First-principles data

Ca5Cu2Cd (space group I4/mcm) / r2SCAN meta-GGA / density of states at the Fermi level: 0.65 per eV per atom
a-B–C–N (75 at.% B, 9 at.% C and 16 at.% N, ρ = 2.434 g/cm³) / r²SCAN with HSE06's shift (remark: a learned potential made the glass; this method failed a lab check: refractive index) / real part of the refractive index at 633 nm: 2.959
NaTa3O8 (space group Ibam), sodium-on-tantalum antisite defect, site 8j at 0.24 0.26 0, in the growth that favours it most / r²SCAN with HSE06 band edges / defect formation energy at the valence band maximum (q = +3): 2.16 eV / defect formation energy at the valence band maximum (q = +1): 4.83 eV / defect formation energy at the valence band maximum (q = 0): 6.19 eV / defect formation energy at the valence band maximum (q = -1): 7.96 eV / defect formation energy at the valence band maximum (q = -3): 12.16 eV
Y3PSe2 (space group P-3m1) / r2SCAN meta-GGA / theoretical bandgap: 0.00 eV
ordered Mg0.25Cd0.5Zn0.25Te (space group I-4), fluorine substitutional on tellurium / r²SCAN+rVV10 with HSE06 band edges / E_ZPL (electron capture, initial charge 0): 1.23 eV / average phonon energy for electron capture in charge state 0: 11 meV / classical nonradiative multiphonon (NMP) barrier for electron capture in charge state 0: 0.01 eV
FeCoIrGa (space group F-43m) / r2SCAN meta-GGA / d(log moment)/d(log volume): 0.28 / bulk modulus under hydrostatic loading: 220 GPa
Ca2ZnSb (space group Amm2) / r²SCAN+rVV10 / stiffness coefficient c44: 24.1 GPa / stiffness coefficient c55: 35.4 GPa / stiffness coefficient c66: 42.5 GPa
amorphous As36Ge13Te51 / r²SCAN+D3 (remark: a learned potential made the glass) / formation energy: 0.092 eV/atom
ZrTaW (space group Imma) / PET-OMAD-S (machine-learned potential) / softest optical mode frequency at q = 0 (negative if unstable): 95.71 cm^-1
Sc2Mn4Ni3C3 (space group C2/c) / r2SCAN meta-GGA / density of states at the Fermi level: 0.45 per eV per atom
HfTiZnC (space group R3m) / r2SCAN meta-GGA / theoretical bandgap: 0.00 eV
wurtzite AlAs, at 3 GPa / DFT (PBEsol) / softest optical mode frequency at q = 0 (negative if unstable): 61.70 cm^-1 / mean κ_lat (T = 300 K): 54.84 W/m·K / κL (⊥ c, 300 K): 53.70 W/m·K / c-axis lattice thermal conductivity at 300 K: 57.14 W/m·K / Tr(κL)/3 at 300 K with zero isotopic mass variance: 54.84 W/m·K [experiment: AlAs (F-43m) at ambient pressure: thermal conductivity 84 W/(m K) (bulk, approximate value); AlAs (sphalerite, F-43m) at ambient pressure: thermal conductivity 84 W/(m K) (300 K); AlAs (zincblende, F-43m) at ambient pressure: thermal conductivity 0.91 W/(cm K), or 91 W/(m K) (300 K)]
Sc3Co2Ga4 (space group C2/m) / r2SCAN meta-GGA / plasma frequency ωp: 2.06 eV / RMS Fermi velocity: 2.28 ×10⁵ m/s / bulk resistivity × electron mean free path: 28.6 ×10⁻¹⁶ Ω m² / min. plasma freq.: 1.48 eV / largest principal value of ωp: 2.31 eV / ρλ along the most favorable axis: 23.6 ×10⁻¹⁶ Ω m²
Ti2WO6 (space group C2/m) / r²SCAN+U / electron effective mass along the b axis: 0.97 m_e / effective electron mass at 17° to the ab-plane normal: 1.3 m_e / conduction-band effective mass at 17° from the a axis: 2.2 m_e
Fe3Co3Pt4 (space group P3m1) / PBEsol+DMFT / maximum long-time d-shell magnetic moment in the paramagnetic phase: 2.445 μB / largest instantaneous d-shell magnetic moment: 2.755 μB
Sc2Pd5Zn (space group Pbam) / r2SCAN meta-GGA / 450 nm reflectance: 61 % / 550 nm reflectance: 60 % / 633 nm reflectance: 57 % / 650 nm reflectance: 56 %
Bi2Al4O9 (space group Pbam), at 300 K / r2SCAN meta-GGA / median mean free path of heat-carrying phonons: 99 nm / median group velocity vg of the heat carriers: 2.8 km s⁻¹ / median lifetime of heat-carrying phonons: 35 ps
amorphous zirconium silicon lanthanum oxynitride (Zr0.55Si0.37La0.08O1.401N0.372) / r²SCAN+rVV10 (remark: a learned potential made the glass) / constant-volume specific heat (harmonic approximation, 100 K): 0.182 kJ/(kg K) / constant-volume specific heat (harmonic approximation, 150 K): 0.286 kJ/(kg K) / constant-volume specific heat (harmonic approximation, 200 K): 0.369 kJ/(kg K) / constant-volume specific heat (harmonic approximation, 250 K): 0.434 kJ/(kg K) / constant-volume specific heat (harmonic approximation, 300 K): 0.484 kJ/(kg K) / constant-volume specific heat (harmonic approximation, 400 K): 0.553 kJ/(kg K)
YMnNiGe2 (space group I-4m2) / r2SCAN meta-GGA / bulk elastic modulus: 111 GPa
Ba3ZnB5O10(PO4) (space group Pmn21) / r2SCAN meta-GGA / highest longitudinal-optic (LO) polar mode frequency: 1462 cm^-1
TlCuF3 (space group I4/mcm) / r2SCAN meta-GGA / net magnetization: 0.00 μ_B/atom
NaC6O2Br4 (space group P21/c), at 300 K / r²SCAN+rVV10 / κph ∥ b: 1.3 W/m·K
CaCdHgF6 (space group Imm2), on the lattice of SrCaHgF6 / DD-PBE0 / theoretical Eg^dir: 6.601 eV
Co2Ni6Pt (space group C2/m) / r2SCAN meta-GGA (remark: metallic, and in good metals electrons carry most of the heat) / K/G: 2.25 / longitudinal wave velocity: 5.68 km s⁻¹ / vt: 3.00 km s⁻¹ / mean sound speed: 3.35 km s⁻¹ / θD: 447 K / amorphous limit of the lattice thermal conductivity: 1.3 W/m·K